Calculated properties

crystal; space group; functional; result
C2 In2 Ti1 V3; P3m1, #156; DFT (PBEsol); "cell volume 106.7 Å³; number of atoms in the cell 8"
Ba3 O5 Sn1; P-43m, #215; DFT (PBEsol); "unit cell volume 181.1 Å³; number of atoms in the cell 9; volume per atom 20.12 Å³"
Al2Te3 (dialuminum tritelluride); P3m1, #156; vdW-DF; "cell volume 165.2 Å³; number of formula units Z 1"
Au3 Cr1 Pd4; I4/mmm, #139; r2SCAN meta-GGA; unit cell volume (16 atoms) 253.7 Å³
C3 Zr4; R-3m, #166; r2SCAN meta-GGA; unit cell volume (hexagonal axes, Z = 3) 314.2 Å³
Cu3In; Fm-3m; r²SCAN+SOC; "unit cell volume 221.1 Å³; number of formula units Z 4"
Na4 O3 Rb2; P-3m1, #164; r²SCAN+U; volume of the conventional unit cell (Z = 1) 171.7 Å³
CsKTeF6; P312; PBEsol+D3(BJ); "unit-cell volume 202.3 Å³; number of formula units Z 1; volume per atom 22.48 Å³"
Ba3 O9 Pb1 Zr2; P-3m1, #164; HSE06 hybrid DFT; volume of the conventional unit cell (Z = 1) 224.4 Å³
Hf1 I6 Na2; R-3, #148; r²SCAN+D3(BJ); cell volume (hexagonal axes, Z = 3) 1013 Å³
Pb2 Sc1 Se6 Ta1; Fm-3m, #225; r2SCAN meta-GGA; "conventional cell volume (Z = 4) 1071 Å³; volume per atom 26.77 Å³"
antifluorite dilithium telluride; -; r2SCAN meta-GGA; "cell volume V 276.1 Å³; number of atoms in the cell 12; volume per atom 23.01 Å³"
Cs5S2F; C2/c; r²SCAN+rVV10; "conventional cell volume (32 atoms) 1170 Å³; volume per atom 36.57 Å³"
Br2 Nb1 Se2; C2/m, #12; rVV10; "volume of the unit cell 528.4 Å³; number of atoms in the cell 20"
Cu1 Ir1 Ni1; I4mm, #107; OFR2; "volume of the conventional unit cell 72.64 Å³; number of atoms in the cell 6; volume per atom 12.11 Å³"
Ba3 P6 Sn4; P21/m, #11; r2SCAN meta-GGA; "unit-cell volume (26 atoms) 763.4 Å³; volume per atom 29.36 Å³"